Bi2 Ca2 O7 [Fd-3m, #227], partner: SrTiO3(001), face: (1 0 0)
functional: r2SCAN
work of adhesion to SrTiO3(001) by r2SCAN: 1.43 J/m²

Sb2 Se5 Sn1 [P1, #1]
functional: r2SCAN+D3(BJ)
lowest optical phonon at the zone centre (negative if imaginary): 36.41 cm⁻¹